First-principles data

Calculations on Si2GeSn (P3m1, no. 156) with r2SCAN yield a volume of the unit cell of 96.39 Å³, a number of atoms in the cell of 4 and a volume per atom of 24.10 Å³.
Calculations on BaGeTe2 (R-3m, no. 166) with PET-MAD-S 1.6 (machine-learned potential) yield a volume of the unit cell (hexagonal axes, 12 atoms) of 419.4 Å³ and a volume per atom of 34.95 Å³.
With r2SCAN, we obtain for the Ni-Hg-In compound NiHg2In2 (Pn-3m, no. 224) a volume of the unit cell (10 atoms) of 224.5 Å³.
Calculations on PdCd2 (Pnma) with LDA yield a volume of the unit cell (Z = 4) of 203.9 Å³.
Calculations on K2Se5 (C2/m) with r2SCAN+rVV10 yield a volume of the unit cell (14 atoms) of 394.1 Å³ and a volume per atom of 28.15 Å³.
With HSE06, we obtain for YTlGeBr6 (P312) a volume of the unit cell (9 atoms) of 336.6 Å³.
With PET-OMat-S (machine-learned potential), we obtain for yttrium nickel silicide (YNi2Si2) (I4/mmm, no. 139) a volume of the unit cell (10 atoms) of 149.3 Å³ and a volume per atom of 14.93 Å³.
With PBEsol, we obtain for BaAu2GaGe (F222) a volume of the unit cell (20 atoms) of 448.8 Å³.
With CHGNet 0.3.0 (machine-learned potential), we obtain for zinc-blende beryllium sulfide (F-43m, no. 216) a volume of the unit cell (8 atoms) of 116.2 Å³.
Calculations on beryllium telluride (BeTe) (P42/mnm, no. 136) with PET-OMAD-S (machine-learned potential) yield a volume of the unit cell (8 atoms) of 185.9 Å³ and a volume per atom of 23.23 Å³.
With rigid-ion Morse (force field), we obtain for barium calcium tin oxide (BaCaSn2O6) (R32, no. 155) a volume of the unit cell (hexagonal axes) of 401.4 Å³, a number of atoms in the cell of 30 and a volume per atom of 13.38 Å³.
Calculations on lanthanum indium germanide (La5InGe2) (I4/mcm, no. 140) with r2SCAN yield a volume of the unit cell (32 atoms) of 1020 Å³.
With r2SCAN, we obtain for iridium cobalt silicide (IrCoSi) (P4/nmm, no. 129) (remark: doubtful: a missing or small moment may come from starting with too little spin, or none) a volume of the unit cell (6 atoms) of 73.20 Å³.
Calculations on scandium zirconium oxide (Sc3ZrO) (Cm, no. 8) with r2SCAN yield a volume of the unit cell of 383.6 Å³, a number of atoms in the cell of 20 and a volume per atom of 19.18 Å³.
With r2SCAN, we obtain for the Ba-Zn-Ga compound BaZnGa (P-6m2, no. 187) a volume of the unit cell of 85.95 Å³ and a number of atoms in the cell of 3.
Calculations on Cu2MnAl Heusler alloy (Fm-3m) with r2SCAN yield a volume of the unit cell of 205.9 Å³, a number of formula units Z of 4 and a volume per atom of 12.87 Å³.
With PBEsol+D3(BJ), we obtain for diamond-cubic Ge (Fd-3m) a volume of the unit cell (8 atoms) of 179.2 Å³.
With r2SCAN, we obtain for silver copper iodide (AgCuI2) (I-42d, no. 122) a volume of the unit cell (16 atoms) of 497.9 Å³ and a volume per atom of 31.12 Å³.
Calculations on gold niobium fluoride (AuNbF6) (Fm-3m, no. 225) with r2SCAN yield a volume of the unit cell of 675.0 Å³ and a number of formula units Z of 4.
Calculations on scandium indium nitride (Sc5InN6) (C2/m, no. 12) with PET-OMAD-S (machine-learned potential) yield a volume of the unit cell of 272.9 Å³, a number of atoms in the cell of 24 and a volume per atom of 11.37 Å³.
Calculations on magnesium gallium tin nitride (MgGa2SnN4) (Pmm2, no. 25) with PET-OMAD-S (machine-learned potential) yield a volume of the unit cell (8 atoms) of 101.4 Å³.
With PET-OMat-S+D3(BJ) (machine-learned potential), we obtain for Ca4AsBiO (I4mm, no. 107) a volume of the unit cell of 339.4 Å³ and a number of atoms in the cell of 14.
Calculations on the Mg-In-Ga compound Mg5In6Ga (Immm, no. 71) with MACE-MPA-0 (machine-learned potential) yield a volume of the unit cell (24 atoms) of 562.8 Å³.
Calculations on MgZnGeS4 (I-4) with r2SCAN yield a volume of the unit cell (Z = 2) of 305.6 Å³.
With r2SCAN+rVV10, we obtain for the Cs-Au-Zn compound Cs2Au3Zn3 (P3m1, no. 156) a volume of the unit cell of 228.0 Å³, a number of atoms in the cell of 8 and a volume per atom of 28.50 Å³.
With CHGNet 0.3.0 (machine-learned potential), we obtain for GeSi5 (Imm2, no. 44) a volume of the unit cell (12 atoms) of 251.6 Å³.
Calculations on Li2SrSiO4 (I-42m) with r2SCAN yield a volume of the unit cell of 177.9 Å³ and a number of atoms in the cell of 16.
Calculations on NbS2Br2 (C2/m, no. 12) with r2SCAN+rVV10 yield a volume of the unit cell (20 atoms) of 487.0 Å³.
With LDA, we obtain for the Ti-Ru-Rh-Mg compound TiRuRhMg (F-43m, no. 216) a volume of the unit cell of 222.9 Å³ and a number of atoms in the cell of 16.
With r2SCAN, we obtain for lanthanum iridium beryllium silicide (LaIr2BeSi) (I4mm, no. 107) a volume of the unit cell of 171.6 Å³, a number of formula units Z of 2 and a volume per atom of 17.16 Å³.
With r2SCAN, we obtain for silver aluminum indium selenide (AgAl3In2Se8) (P-4, no. 81) a volume of the unit cell (Z = 1) of 373.1 Å³.
With r2SCAN, we obtain for the Eu-Mg-Zn-Al compound Eu2MgZnAl6 (C222, no. 21) a volume of the unit cell of 427.3 Å³, a number of formula units Z of 2 and a volume per atom of 21.36 Å³.